1. orthorhombic Nb4SiC2 [Cmcm, orthorhombic], neutral vacancy on the Nb sublattice (4-fold site), pure-element reservoirs, 42-atom supercell: DFT-r2SCAN formation energy 4.27 eV